Compound; Symmetry; Functional; Bader partial charge averaged over Zr sites [e]; Bader partial charge averaged over Nb sites [e]; Bader partial charge averaged over Zn sites [e]
ZrNb3Zn8; P3m1, #156; r²SCAN; 1.29; 0.62; -0.39